With r²SCAN+rVV10, we obtain for NiPS₃(001) covered by Li₂O(111) a work of separation of 0.365 J/m², a shortest distance across of 2.62 Å and an interface dipole of -0.506 eV.

Calculations on LaRu₂(111) covered by Cr₂AlC(0001) with r²SCAN+rVV10 yield a work of separation of 2.94 J/m², a shortest distance across of 2.48 Å and a contact potential of 2.03 eV.

Calculations on cubic LaAlO₃(100) covered by BaI₂(100) with r²SCAN+rVV10 yield a work of separation of 0.734 J/m², a shortest distance across of 2.37 Å and an interface dipole of 1.18 eV.

Calculations on NdSb(100) covered by TiH₂(101) with r²SCAN+rVV10 yield a work of separation of 1.16 J/m², a shortest distance across of 2.34 Å and a contact potential of 0.0963 eV.

With r²SCAN+rVV10, we obtain for F-43m BeS(110) on P4mm BaTiO3(110) a work of separation of 1.28 J/m², a shortest distance across of 1.56 Å and an interface dipole of 2.04 eV.

With r²SCAN+rVV10, we obtain for Pt₃Ge(112) covered by Co₂MnSi(110) a work of separation of 3.83 J/m², a shortest distance across of 2.42 Å and a contact potential of -0.30 eV.

With r²SCAN+rVV10, we obtain for GaAs(100) covered by RbErO₂(0001), fit 2 a work of separation of 0.316 J/m², a shortest distance across of 3.70 Å and an interface dipole of -2.41 eV.

Calculations on Mg₃NF₃(100) covered by InP(100) with r²SCAN+rVV10 yield a work of separation of 0.937 J/m², a shortest distance across of 2.26 Å and an interface dipole of 1.08 eV.

With r²SCAN+rVV10, we obtain for I41/amd TiO2(101) on Cmcm Gd3NbO7(100), fit 2 a work of separation of 1.59 J/m², a shortest distance across of 1.78 Å and an interface dipole of 2.60 eV.

Calculations on the YPO₄(100)–W(110) interface with r²SCAN+rVV10 (remark: this method failed a lab check: a work of adhesion's change between two substrates) yield a work of separation of 0.99 J/m², a work of adhesion (at most twice the metal's surface energy) of 0.99 J/m² and a contact angle of 138 degrees.

With r²SCAN+rVV10, we obtain for Y₂O₃(110) covered by Lu₂O₃(110) a work of separation of 3.19 J/m², a shortest distance across of 2.17 Å and an interface dipole of 0.545 eV.

With r²SCAN+rVV10, we obtain for P6422 TaSi2(10-10) on P6/mmm NbAu2(11-20), fit 3 a work of separation of 3.44 J/m², a shortest distance across of 2.51 Å and a contact potential of -1.32 eV.

With r²SCAN+rVV10, we obtain for FeF₂(101) covered by RuO₂(101) (remark: this method failed a lab check: work of separation) a work of separation of 2.61 J/m².

Calculations on the IrSi(010)–Ni(111) interface with r²SCAN+rVV10 (remark: this method failed its lab check) yield a work of separation of 4.12 J/m², a work of adhesion (at most twice the metal's surface energy) of 4.12 J/m² and a contact angle of 48 degrees.

With r²SCAN+rVV10, we obtain for P-3m1 Nd2O2S(01-11) on P-4m2 InGaSb2(100) [zincblende (110)] a work of separation of 0.37 J/m², a shortest distance across of 2.27 Å and an interface dipole of -0.74 eV.

With r²SCAN+rVV10, we obtain for Ca₄Sb₂O(001) covered by ScPtSb(110), fit 2 a work of separation of 0.968 J/m², a shortest distance across of 2.83 Å and an interface dipole of 0.982 eV.

Calculations on As₂Te₃(100) covered by Nb₂AlC(0001) with r²SCAN+rVV10 (remark: this method failed a lab check: work of separation) yield a work of separation of 3.16 J/m².

Calculations on Cu(100) covered by HfTe₅(010) with r²SCAN+rVV10 yield a work of separation of 0.965 J/m², a shortest distance across of 2.42 Å and a contact potential of -0.0929 eV.

Calculations on the SrO(001)–Cu(111) interface with r²SCAN+rVV10 (remark: this method failed a lab check: a work of adhesion's change between two substrates) yield a work of separation of 0.820 J/m², a work of adhesion (at most twice the metal's surface energy) of 0.817 J/m² and a contact angle of 124 degrees.

With r²SCAN+rVV10, we obtain for Pmmn Ag3Sn(100) on I4/mcm CoSn2(100) a work of separation of 1.54 J/m², a shortest distance across of 2.76 Å and a contact potential of 0.05 eV.

With r²SCAN+rVV10, we obtain for VN(100) covered by SrHg(100) a work of separation of 1.29 J/m², a shortest distance across of 2.66 Å and a contact potential of -0.79 eV.

Calculations on CsPbF₃(110) covered by Rb₂O(110) with r²SCAN+rVV10 yield a work of separation of 1.09 J/m², a shortest distance across of 2.10 Å and an interface dipole of -0.450 eV.

Calculations on Sr₃V₂O₈(0001) covered by YSe(100) with r²SCAN+rVV10 (remark: this method failed a lab check: work of separation) yield a work of separation of 0.69 J/m².

With r²SCAN+rVV10, we obtain for Cu(111) covered by Y₅Ge₃(101̄0), fit 3 a work of separation of 2.73 J/m², a shortest distance across of 2.35 Å and a contact potential of -0.649 eV.